Simulation summary

Hf2N2O (#14)
functional: r²SCAN
volume of the unit cell (Z = 4): 233.0 Å³
volume per atom: 11.65 Å³

Ge2PTi3Zr3 (#189)
functional: r²SCAN
volume of the unit cell: 157.7 Å³
number of atoms in the cell: 9
volume per atom: 17.52 Å³

F3In (#167)
functional: r²SCAN
volume of the unit cell (hexagonal axes): 355.4 Å³
number of formula units Z: 6
volume per atom: 14.81 Å³

SrNi3 (R-3m)
functional: PBEsol
volume of the unit cell (hexagonal axes): 211.3 Å³
number of formula units Z: 3
volume per atom: 17.61 Å³